Calculations on CsNaZn2As2 (space group P4mm) with r2SCAN yield a unit cell volume of 157.9 Å³ and a number of atoms in the cell of 6.